According to DFT (r2SCAN), GdSiBO$_{5}$ (P3$_{1}$, no. 144) has a Curie transition temperature of 0.56 K, a magnetic ordering temperature in the mean-field approximation of 0.85 K, an asymptotic Curie temperature of 0.85 K, a spin wave (SW) bandwidth W$_{SW}$ of 0.12 meV, a spin-wave stiffness constant D of 0.18 meV Å² and an exchange stiffness A of 0.01 pJ/m.
According to r²SCAN+U, Ti5TaO12 (C2/m) has an E$_{form}$ of -3.27 eV atom⁻¹.